Simulation summary

BaZnSb2 (Pnma); r²SCAN+rVV10; solar-weighted absorptance of an optically thick sample: 57 %; VLT (10 nm film): 37 %; hyperbolic spectral bandwidth Δ(ħω): 0.00 eV; mean imaginary dielectric constant ε₂ due to interband transitions at wavelengths of 800 to 2500 nm: 15